DFT results

Bi3CsS5 (space group #62); r²SCAN+rVV10; unit-cell volume 1043 Å³; number of formula units Z 4; volume per atom 28.98 Å³
KNp3O9 (space group #1); r²SCAN+U; unit-cell volume (13 atoms) 232.8 Å³; volume per atom 17.91 Å³
high-temperature monoclinic BiO4P; r2SCAN; unit-cell volume 163.0 Å³; number of formula units Z 2; volume per atom 13.58 Å³
B2CNi2Yb (space group #139); r2SCAN; unit-cell volume 126.6 Å³; number of formula units Z 2
As3CrFe3 (space group #11); r²SCAN+rVV10; unit-cell volume (Z = 10) 1035 Å³
KSSeY (space group #12); PBEsol (remark: doubtful: it relaxed to a cell whose proportions differ from the given one's by over 8%); unit-cell volume 430.8 Å³; number of atoms in the cell 16
Cd2PbTe3 (space group #156); PBEsol; unit-cell volume (Z = 1) 226.9 Å³
AgTl2AlF6 (space group Fm-3m); r2SCAN; unit-cell volume 611.2 Å³; number of atoms in the cell 40
Ba2CaN2 (space group #139); r2SCAN; unit-cell volume (Z = 2) 258.9 Å³
Al3Hf2Os (space group #194); PBEsol; unit-cell volume (12 atoms) 197.7 Å³
BiCuF4 (space group #166); r2SCAN; unit-cell volume (hexagonal axes, Z = 3) 252.8 Å³
BiSbTe (space group #62); r²SCAN+rVV10; unit-cell volume 397.1 Å³; number of formula units Z 4
LuO24Y15 (space group #5); r2SCAN; unit-cell volume (Z = 2) 1190 Å³; volume per atom 14.87 Å³
CdSb2Sr2 (space group #36); PBEsol; unit-cell volume (20 atoms) 650.9 Å³
Al3In2Sb5 (space group #119); PBEsol; unit-cell volume 626.7 Å³; number of formula units Z 2
RuSi3Zr (space group #107); r2SCAN; unit-cell volume (Z = 2) 159.0 Å³